DFT results

r2SCAN+rVV10 with HSE06 band edges run on P63/mmc PdTe(10-10) on P63/mmc InGaO3(11-20) (remark: this method failed a lab check: a barrier's change between two metals on one substrate) finished: Schottky barrier Φn = 1.31 eV, Schottky barrier Φp = 1.99 eV
r2SCAN+rVV10 run on Ni3CeCs2S6 [Fmmm] finished: net magnetic moment μ = 0.00 μB per atom
r2SCAN+rVV10 run on ScBaSe2 [R-3m] finished: intensity reflection coefficient at 450 nm = 16 %, intensity reflection coefficient at 550 nm = 9 %, intensity reflection coefficient at 633 nm = 6 %, intensity reflection coefficient at 650 nm = 6 %
r2SCAN+rVV10 run on ordered BaBr1.5Cl0.5 [Pn-3m] finished: heat of formation = -2.64 eV/atom
r2SCAN with spin–orbit coupling run on InCuTeS [R3m] (remark: The undoped crystal's own electrons and holes change the coefficient by 10 μV/K or more up to 10²¹ per cm³ at 300 K, up to 10²¹ at 600 K and up to 10²¹ at 900 K, and the second set's often at heavier doping and lower temperature too. Those values, of which some even have their sign reversed, hang on the overlap, and on giving electrons and holes the same relaxation time. r2SCAN can close a real gap. HSE06 gives these bands no gap) finished: intrinsic conductivity normalised by the relaxation time τ at room temperature = 46 ×10¹⁸ per Ω m s, intrinsic conductivity normalised by the relaxation time τ at 600 K = 49 ×10¹⁸ per Ω m s, intrinsic conductivity normalised by the relaxation time τ at 900 K = 55 ×10¹⁸ per Ω m s
r²SCAN run on Al3Mn [I4/mmm] finished: 3d-projected local density of states at the Fermi level per eV per manganese atom = 0.68, 3p-projected local density of states at the Fermi level per eV per aluminum atom = 0.17
r²SCAN run on AgTaP4O13 [P2_12_12_1] finished: 2p orbital population per O atom (occupied states) = 4.8, band center ε_2p − E_VBM of occupied O states = -4.77 eV
Boltzmann equation in r2SCAN run on Al4C2SeS [I-4] finished: fraction of the phonon thermal conductivity carried by interband tunneling at room temperature (r2SCAN BTE) = 0.29 %, ratio of κL in the most conductive direction to that in the least conductive at room temperature (Boltzmann transport, r²SCAN) = 1.07, lattice thermal conductivity along the least conductive direction at room temperature (BTE, r2SCAN) = 32.61 W m⁻¹ K⁻¹, r2SCAN Boltzmann-equation mean phonon linewidth relative to frequency at room temperature = 0.35 %, κl,avg (300 K, phonon BTE, r2SCAN) = 33.40 W m⁻¹ K⁻¹
r²SCAN run on Sn2Sr6N [P-3m1] finished: G = 20.4 GPa, E = 50.1 GPa, negative ratio of transverse to axial strain = 0.23, crystal density = 4.43 g/cm^3, bulk modulus (K) = 30.7 GPa, Ranganathan–Ostoja-Starzewski anisotropy index = 0.86
r2SCAN+rVV10 run on BaSbAs2 [C2/m] finished: bulk elastic modulus = 39 GPa
r²SCAN run on Al3Mn4 [C2/m] finished: shortest Mn–Mn distance = 2.65 angstrom, nearest-neighbour bond length d(Mn–Al) = 2.67 angstrom
PET-OMAD-S (machine-learned potential) run on Sn4SSe2Te [C2/m] finished: volume = 26.7 Å³ per atom
r²SCAN run on Pt3Ce [Pm-3m] finished: heat of formation = -1.01 eV/atom
N12-SX run on MgGeSe2 [P-3m1] finished: electron effective mass = 0.17 m₀
HSE06+BSE run on rock salt CaO [Fm-3m], under +3% shear between [110] and [001] finished: lowest direct exciton binding energy = 0.479 eV, lowest bright exciton energy = 5.088 eV, n_BSE(589 nm) = 2.025 [observed: unstrained CaO (Fm-3m): refractive index 1.804 (extrapolated to infinite wavelength)]
r2SCAN+D3(BJ) run on ZnN2F2 [C2/m] finished: electron effective mass = 0.78 m₀
PET-OMat-S (machine-learned potential) run on NiNb [Pmma] finished: lowest zone-centre optic mode frequency (negative when imaginary) = -31.34 cm⁻¹
r2SCAN+U run on NaCeCu2F8 [I422] finished: 5d orbital population per Ce atom (occupied states) = 1.0, band center ε_5d − E_VBM of occupied Ce states = -6.17 eV, 4f orbital population per Ce atom (occupied states) = 1.1, band center ε_4f − E_VBM of occupied Ce states = -0.57 eV, 3d orbital population per Cu atom (occupied states) = 9.2, band center ε_3d − E_VBM of occupied Cu states = -3.26 eV
r²SCAN run on Pt4PdMgSb [P4/mmm] (remark: metallic, and in good metals electrons carry most of the heat) finished: electron thermal conductivity ke at room temperature (WF law) = 72 W m⁻¹ K⁻¹, ratio of bulk modulus to shear modulus = 2.62, vl = 4.33 km/s, shear-wave speed cs = 2.17 km/s, Debye velocity = 2.44 km/s, Debye characteristic temperature = 283 K, minimum lattice thermal conductivity = 0.73 W m⁻¹ K⁻¹
r²SCAN run on VCuLi2S4 [P-42m] finished: net magnetic moment μ = 0.00 μB per atom
HISS run on Al3CoPt2 [P4/mmm], -1.5% uniaxial strain parallel to [110] finished: electronic DOS in a window of about ±0.2 eV centered on the Fermi energy = 0.188 states/eV per atom
r2SCAN+U run on CrBaP2O7 [P-1], at 600 kelvin finished: lattice thermal conductivity (κl) along [100] = 2.0 W m⁻¹ K⁻¹, κ_lat (b axis) = 0.70 W m⁻¹ K⁻¹, c-axis lattice thermal conductivity = 1.1 W m⁻¹ K⁻¹
HSE06 with spin–orbit coupling run on ZrGeTe3Se [Cmc2_1] finished: S (undoped, 600 K) = -12 μV/K, S (undoped, 900 K) = 1 μV/K
r2SCAN+U run on WV2O8 [P2_1/c] finished: net magnetic moment μ = 0.00 μB per atom
r²SCAN run on ZnPd2RhSc4 [R-3m] finished: ρλ product along the least favorable axis = 12.1 ×10⁻¹⁶ Ω m²
r²SCAN run on Al5Pd2 [C2/c] finished: palladium electric field gradient (Vzz) = 1.95 ×10²¹ V/m², quadrupole asymmetry parameter for palladium = 0.96, magnitude of the Pd quadrupole coupling constant = 31.1 MHz, frequency of the uppermost Pd NQR line = 8.29 MHz
r²SCAN run on A15 Cr finished: max. phonon frequency = 342 cm⁻¹, average phonon frequency ⟨ω⟩ = 254 cm⁻¹, first-moment Debye temperature = 488 K, largest phonon band gap = 0 cm⁻¹, zero-point vibrational energy = 47.3 meV atom⁻¹, heat capacity per unit mass at constant volume and 298 K = 0.422 J/g·K [observed: Cr (bcc, Im-3m): Debye temperature 630 K]
r²SCAN run on La6Al2Ge [P-62m] (remark: metallic, and in good metals electrons carry most of the heat) finished: ratio of bulk modulus to shear modulus = 2.54, vl = 3.36 km/s, shear-wave speed cs = 1.71 km/s, Debye velocity = 1.91 km/s, Debye characteristic temperature = 180 K, minimum lattice thermal conductivity = 0.38 W m⁻¹ K⁻¹
PBEsol+DMFT run on NbPt4S6Se4 [P3m1], +2.4% uniaxial strain along [11-20], other dimensions held finished: long-time d-shell moment in the paramagnet (maximum over sites) = 0.277 μ_B, maximum short-time (τ = 0) d-shell moment = 1.708 μ_B, quasiparticle mass renormalisation = 1.188
r2SCAN with spin–orbit coupling run on Ag2MgSnS4 [P-42m] (remark: The undoped crystal's own electrons and holes change the coefficient by 10 μV/K or more up to 10¹⁹ per cm³ at 900 K, and the second set's often at heavier doping and lower temperature too. Those values hang on the gap, and on giving electrons and holes the same relaxation time. r2SCAN usually makes a gap too narrow. HSE06 gives these bands a gap of 1.58 eV) finished: Seebeck coefficient S (undoped, DOS scattering, 600 K) = -754 μV/K, Seebeck coefficient S (undoped, DOS scattering, 900 K) = -495 μV/K
r²SCAN run on TiBa2Ge2O8 [P4bm] finished: bulk modulus (K) = 72.6 GPa
HSE06 with spin–orbit coupling run on RhBa4SbO8 [Cmmm] finished: undoped conductivity σ along lattice vector a divided by scattering time τ at 900 K = 0.00021 ×10¹⁸ per Ω m s, intrinsic σ/τ along b at 900 K = 9.6e-06 ×10¹⁸ per Ω m s, undoped electrical conductivity over relaxation time along the c axis at 900 K = 0.00022 ×10¹⁸ per Ω m s